First-principles data

Mg14NiSn in #38, neutral Mg vacancy defect (Vac_{Mg}) (site 1 of 7), 32-atom cell, from the pure elements / DFT (r2SCAN) / energy of formation 0.88 eV
ScZrNO2 in #24 / MACE-MPA-0 (machine-learned potential) / formation energy per atom -2.74 eV atom⁻¹
Ca2Ge3O8 in #12 / SevenNet-0 (machine-learned potential) / K_0 131 GPa
CuScW2O8 in #2 / hybrid DFT (HSE06) / calculated band gap 2.10 eV
Ag2Ga3 in #43 / DFT (r2SCAN) / average Bader volume of Ag 19.4 Å³ / average Bader volume of Ga 17.1 Å³
InSnBi in I41md / isotropic Eliashberg theory in r2SCAN / isotropic Migdal–Eliashberg critical temperature 4.5 K
Sr(OH)Cl·4H2O in #2 / r2SCAN+rVV10 / 2p-projected electron count per O site in the occupied bands 5.1 / oxygen 2p band centre (filled states only, valence band top at zero) -3.01 eV / 1s-projected electron count per H site in the occupied bands 0.4 / hydrogen 1s band centre (filled states only, valence band top at zero) -6.03 eV / 3p-projected electron count per Cl site in the occupied bands 5.7 / chlorine 3p band centre (filled states only, valence band top at zero) -0.48 eV
4H-SiC, O-F pair (O_{i}–F_{C}) / DFT (r2SCAN) / complex binding energy for F_{C}^+1 + O_{i}^0 → (F_{C}–O_{i})^+1 (energy cost of separating the pair) 5.30 eV / complex binding energy for F_{C}^0 + O_{i}^0 → (F_{C}–O_{i})^0 (energy cost of separating the pair) 5.34 eV